{"formula": "RuK₂F₅", "sg": "No. 12", "xc": "r2SCAN shifted to the HSE06 gap", "theoretical E_onset − Eg [eV]": 0.48, "direct absorption edge (α = 10 μm⁻¹) [eV]": 3.25, "direct-transition absorption coefficient α(589 nm) [per μm]": 0.00, "ideal solar cell efficiency η (thickness L = 0.5 μm, direct absorption) [%]": 2.2}
{"formula": "TlPd(SO4)2", "sg": "P-1", "xc": "r2SCAN shifted to the HSE06 gap", "theoretical E_onset − Eg [eV]": 0.10, "direct absorption edge (α = 10 μm⁻¹) [eV]": 2.98, "direct-transition absorption coefficient α(589 nm) [per μm]": 0.00, "ideal solar cell efficiency η (thickness L = 0.5 μm, direct absorption) [%]": 11.2}
{"formula": "Ag₂NaCsSe₂", "sg": "No. 164", "xc": "r2SCAN+rVV10 shifted to the HSE06 gap", "theoretical E_onset − Eg [eV]": 0.02, "direct absorption edge (α = 10 μm⁻¹) [eV]": 2.38, "direct-transition absorption coefficient α(589 nm) [per μm]": 6.2, "ideal solar cell efficiency η (thickness L = 0.5 μm, direct absorption) [%]": 32.2}
{"formula": "CdCu₂SiSe₄", "sg": "No. 121", "xc": "r2SCAN shifted to the HSE06 gap", "theoretical E_onset − Eg [eV]": 0.04, "direct absorption edge (α = 10 μm⁻¹) [eV]": 2.70, "direct-transition absorption coefficient α(589 nm) [per μm]": 4.6, "ideal solar cell efficiency η (thickness L = 0.5 μm, direct absorption) [%]": 29.9}